Q: What does rigid-ion Morse (force field) give for ZnTiO3 (zinc metatitanate) (space group R32)?
A: The cell volume V (hexagonal axes) is 308.3 Å³ and the number of formula units Z is 6.

Q: What does r2SCAN give for MgCu2 (space group Fd-3m)?
A: The cell volume V is 337.2 Å³ and the number of atoms in the cell is 24.

Task: estimate the PBE+U result for EuNi3Ge2 (space group P6/mmm).
Answer: cell volume V (Z = 1) 95.28 Å³ and volume per atom 15.88 Å³

Task: estimate the PBE result for Nb7Fe6C8 (space group P6/m).
Answer: cell volume V 237.5 Å³ and number of formula units Z 1

Task: estimate the r2SCAN result for Ni3Pt5Si4 (space group C2).
Answer: cell volume V (24 atoms) 342.5 Å³ and volume per atom 14.27 Å³

Task: estimate the MS2 result for Ga2Al3P4As (space group Imm2).
Answer: cell volume V 415.7 Å³ and number of formula units Z 2

Q: What does PET-MAD-S 1.6 (machine-learned potential) give for Hf7ZrSi8 (space group Cm)?
A: The cell volume V is 544.9 Å³, the number of formula units Z is 2 and the volume per atom is 17.03 Å³.

Task: estimate the r2SCAN+rVV10 result for CdIn2Se4 (cadmium indium selenide) (space group P2/m).
Answer: cell volume V (7 atoms) 174.2 Å³ and volume per atom 24.89 Å³

Task: estimate the r2SCAN+rVV10 result for SrV3NSe4 (space group C2/m).
Answer: cell volume V 361.4 Å³ and number of atoms in the cell 18

Task: estimate the HSE06 result for Li2AgGa3O6 (space group C2/m).
Answer: cell volume V 269.3 Å³ and number of atoms in the cell 24

Task: estimate the optB88-vdW result for Hf2ZrSe5Te (space group Cm).
Answer: cell volume V 482.5 Å³, number of formula units Z 2 and volume per atom 26.81 Å³

Q: What does PBEsol give for Hg7Cu (space group Fmmm)?
A: The cell volume V (Z = 4) is 685.9 Å³ and the volume per atom is 21.43 Å³.

Task: estimate the SG4 result for BaCuSi (space group P-6m2).
Answer: cell volume V (3 atoms) 72.32 Å³

Task: estimate the optB86b-vdW result for CuGaAl (space group F-43m).
Answer: cell volume V (12 atoms) 190.4 Å³

Task: estimate the rVV10 result for BN (space group P-6m2).
Answer: cell volume V (Z = 2) 36.35 Å³

Task: estimate the PET-OMat-S (machine-learned potential) result for Sc2In3Al2N7 (space group R3m).
Answer: cell volume V (hexagonal axes, 42 atoms) 474.0 Å³